DFT results

- Na5TaO5 (sodium tantalum oxide) [No. 15], T/K = 600: r²SCAN phonon frequency below which 50% of the heat is carried 53 cm-1, phonon frequency below which 90% of the heat is carried 294 cm-1
- HfZr2Pd4As4 [Pm]: r2SCAN + spin-orbit coupling (remark: The undoped crystal's own electrons and holes change the coefficient by 10 μV/K or more up to 10²⁰ per cm³ at 300 K, up to 10²¹ at 600 K and up to 10²¹ at 900 K, and the second set's often at heavier doping and lower temperature too. Those values, of which some even have their sign reversed, hang on the overlap, and on giving electrons and holes the same relaxation time. r2SCAN can close a real gap. HSE06 gives these bands no gap) smallest principal value of intrinsic σ/τ at 300 K 11 ×10¹⁸ per Ω m s, smallest principal value of intrinsic σ/τ at 600 K 12 ×10¹⁸ per Ω m s, smallest principal value of intrinsic σ/τ at 900 K 14 ×10¹⁸ per Ω m s
- ZnSiO3 ilmenite: r²SCAN hull distance 115 meV atom⁻¹, cohesive energy (E_coh) 5.31 eV/atom, mass per unit volume 5.24 g/cc [experiment: density 5.253 g/cm³ (ilmenite, X-ray density, powder X-ray diffraction)]
- F-43m AlAs(111)A on F-43m AlP(111)B, fit 3: r2SCAN+rVV10 with HSE06 band edges (remark: not checked against measurements) ΔEv (AlAs relative to AlP) 0.68 eV, ΔEc (AlAs relative to AlP) 0.40 eV